First-principles data

1. intermetallic Ta2VRu5 (Pbam), hafnium incorporated on the vanadium sublattice, 1 in 4: DFT (LDA) density of electronic states g(E) within roughly 0.4 eV on either side of the Fermi level 0.604 states/eV per atom
2. MnEu2SbO7 (Imma): r2SCAN+U magnetic moment 1.45 μ_B/atom